At the HSE06 hybrid DFT level, tetragonal In2Ir (I4/mcm, #140) shows a unit cell volume of 241.9 Å³, a number of formula units Z of 4 and a volume per atom of 20.16 Å³. According to r2SCAN meta-GGA, thortveitite-type indium germanate (C2/m, #12) has a unit cell volume of 286.9 Å³ and a number of atoms in the cell of 22. According to r2SCAN meta-GGA, cubic Co2NbMg (Fm-3m, #225) has a unit cell volume of 223.0 Å³ and a number of atoms in the cell of 16. At the DFT (PBEsol) level, zincblende zinc sulfide shows a unit cell volume (Z = 4) of 153.8 Å³. According to PET-MAD-S 1.6 (machine-learned potential), trigonal Cd6Te5Se (P31m, #157) has a unit cell volume of 409.4 Å³ and a number of formula units Z of 1. At the r2SCAN meta-GGA level, CsAgF6 (R-3) shows a unit cell volume (hexagonal axes) of 419.8 Å³ and a number of atoms in the cell of 24. According to DFT (PBEsol), monoclinic CuAs3O8 (C2/m, #12) (remark: doubtful: two programs disagree under PBEsol) has a unit cell volume (24 atoms) of 314.1 Å³. According to r2SCAN meta-GGA, Sc6Ag3Zn (P21/m) has a unit cell volume of 409.6 Å³ and a number of formula units Z of 2. According to PET-MAD-S 1.6 (machine-learned potential), orthorhombic Al3Zr2 (Fdd2, #43) has a unit cell volume (Z = 8) of 742.1 Å³ and a volume per atom of 18.55 Å³. At the r2SCAN meta-GGA level, Pd3Au2Al (Cmmm) shows a unit cell volume of 372.5 Å³ and a number of atoms in the cell of 24. At the r2SCAN meta-GGA level, orthorhombic MgCaSrP2 (Cmc21, #36) shows a unit cell volume (20 atoms) of 498.4 Å³ and a volume per atom of 24.92 Å³. At the r2SCAN meta-GGA level, Hg6SSe2Te3 (Pm) shows a unit cell volume of 381.0 Å³ and a number of formula units Z of 1. At the r2SCAN+rVV10 level, monoclinic YSb3S6 (P21/m, #11) shows a unit cell volume of 488.0 Å³, a number of formula units Z of 2 and a volume per atom of 24.40 Å³. According to PET-OMat-S (machine-learned potential), Ta3Cr2Mn (Cmmm) has a unit cell volume of 176.2 Å³ and a number of formula units Z of 2. At the PBEsol+D3(BJ) level, trigonal Zn3Ca2 (P-3m1, #164) shows a unit cell volume (Z = 1) of 116.5 Å³. At the PET-OMat-S (machine-learned potential) level, orthorhombic BiZn3Sr3Na3As2 (Imm2, #44) shows a unit cell volume of 653.3 Å³ and a number of formula units Z of 2. At the PET-OMat-S (machine-learned potential) level, hexagonal Rh (rhodium) (P63/mmc, #194) shows a unit cell volume (4 atoms) of 56.24 Å³ and a volume per atom of 14.06 Å³. At the r2SCAN+SOC level, orthorhombic VTi2 (Cmcm, #63) shows a unit cell volume of 190.0 Å³ and a number of formula units Z of 4. At the DFT (PBEsol) level, rhombohedral Cd3BeTe3S (R3m, #160) shows a unit cell volume (hexagonal axes, Z = 3) of 677.8 Å³. According to rev-vdW-DF2, tetragonal ZnSn2HgO4 (P4mm, #99) has a unit cell volume of 128.1 Å³ and a number of formula units Z of 1. According to r2SCAN+rVV10, diamond cubic silicon (Fd-3m, #227) has a unit cell volume of 160.2 Å³ and a number of atoms in the cell of 8. According to r2SCAN+rVV10, Cs2Rb5O2Cl3 (I4/mmm) has a unit cell volume (Z = 2) of 797.8 Å³. According to PET-OMat-S (machine-learned potential), tetragonal InScLa2O6 (P4/mmm, #123) has a unit cell volume of 140.4 Å³, a number of formula units Z of 1 and a volume per atom of 14.04 Å³. According to DFT (PBEsol), cubic AuNb3 (Pm-3n, #223) has a unit cell volume (8 atoms) of 138.2 Å³. According to r2SCAN meta-GGA, cubic Al4TaSc (F-43m, #216) has a unit cell volume (Z = 4) of 397.2 Å³. According to rev-vdW-DF2, hexagonal Mo2TiWS8 (P-6m2, #187) has a unit cell volume (Z = 1) of 217.4 Å³ and a volume per atom of 18.11 Å³. At the r2SCAN meta-GGA level, alpha-Ta2C (P-3m1) shows a unit cell volume (3 atoms) of 41.42 Å³. At the DFT (PBE) level, tetragonal Al8Pd4Ce (I4/mmm, #139) shows a unit cell volume (Z = 2) of 431.6 Å³ and a volume per atom of 16.60 Å³. At the Buckingham (force field) level, trigonal TiO2 (titanium dioxide) (P3121, #152) shows a unit cell volume of 192.6 Å³ and a number of atoms in the cell of 9. According to WC, trigonal Pb4Hg2SeTe5 (P3m1, #156) has a unit cell volume of 479.4 Å³ and a number of formula units Z of 1. According to r2SCAN meta-GGA, VSiB (Cmcm) has a unit cell volume of 119.3 Å³, a number of formula units Z of 4 and a volume per atom of 9.940 Å³. At the r2SCAN meta-GGA level, triclinic ordered BaMg0.5Zn2.5 (P1, #1) shows a unit cell volume (8 atoms) of 200.6 Å³.